Simulation summary

Q: What does DFT-HSE06 give for monoclinic LiNaS3Te [P2_1/c]?
A: The computed smallest valence-to-conduction band separation at the same k-point is 2.29 eV and the bandgap calculated with spin–orbit coupling (SOC) is 2.26 eV.

Task: estimate the DFT-HSE06 result for trigonal CrO8P2Rb [P-3].
Answer: maximum absolute site-projected moment within Cr spheres 1.59 μB and maximum absolute site-projected moment within O spheres 0.10 μB

Task: estimate the DFT-HSE06 result for orthorhombic magnesium niobate (MgNb2O6) [Pbcn].
Answer: optical permittivity ε_opt 4.31, index of refraction (n) 2.08, optical birefringence 0.172, below-bandgap Fresnel reflectance 0.122 and electronic polarisability 12.8 Å³ per formula unit

Q: What does DFT-r2SCAN give for monoclinic Ga2Si5Y4 [P2/m]?
A: The average interband ε₂ between 800 and 2500 nm is 26.

Task: estimate the r²SCAN+rVV10 result for trigonal ClIrS [P3m1].
Answer: electron effective mass m* 1.40 m_e

Q: What does DFT-r2SCAN give for triclinic AlK6O3 [P-1] (wavelength: 633, thickness: 10)?
A: The lowest principal plasma energy is 1.67 eV, the ratio of the second-largest to the largest principal plasma energy is 0.72, the reflectance at 633 nm is 59 %, the localized surface plasmon resonance quality factor −ε1/ε2 at 633 nm is 1.58, the L* is 69 and the a* value is 9.

Task: estimate the r²SCAN+rVV10 result for Pnma IrGe(001) on I4/mmm ZrAl3(001).
Answer: interface separation energy 2.99 J m-2, shortest nearest-neighbor distance across the interface 2.48 Å and ΔΦ (IrGe relative to ZrAl3) 0.45 eV

Q: What does DFT-HSE06 give for LiSrLa3FeO8 [Amm2]?
A: The computed smallest valence-to-conduction band separation at the same k-point is 3.23 eV.